Simulation summary

delafossite RhAgO2 was studied in r²SCAN, where its magnetic moment per formula unit equals 0.00 μB.
hexagonal BiSr3N (space group P6_3/mmc) was studied in r²SCAN, where its net moment equals 0.00 μB/formula unit.